crystal, space group, theory, result
Y-Mg-Ag compound Y2MgAg3, P-3m1, r2SCAN, cell volume 265.2 Å³; number of formula units Z 2
Ta2MoAl7Co, Cm, vdW-DF2, unit cell volume 350.7 Å³; number of atoms in the cell 22; volume per atom 15.94 Å³
Cs2SrN12, Cmcm, r2SCAN, unit cell volume 2179 Å³; number of atoms in the cell 120
BAlSb2, R3m, MACE-MPA-0 (machine-learned potential), "unit-cell volume (hexagonal axes, Z = 3) 286.5 Å³"
HgCd2TeSe2, Cc, r2SCAN+rVV10, unit cell volume 731.0 Å³; number of atoms in the cell 24
Ni-Pt-Zn compound NiPt2Zn, Cmmm, r2SCAN, conventional cell volume (Z = 2) 108.8 Å³
magnesium rhodium antimonide (MgRh6Sb4), P-6m2, r2SCAN, unit-cell volume 195.4 Å³; number of formula units Z 1; volume per atom 17.76 Å³
Fe3Ba3SbSi2O14, P321, HSE06, unit cell volume (23 atoms) 333.5 Å³
B2NP, P-6m2, r2SCAN+D3(BJ), unit cell volume (Z = 1) 52.77 Å³
Ba-Ir-Ru compound BaIr2Ru, R3m, MACE-MPA-0 (machine-learned potential), unit cell volume (hexagonal axes) 287.8 Å³; number of formula units Z 3
Pt-Ni-Cu-Al compound PtNiCuAl3, P4mm, PBEsol, unit cell volume 77.93 Å³; number of atoms in the cell 6
TiS2Br2, C2/m, rVV10, unit cell volume (20 atoms) 487.5 Å³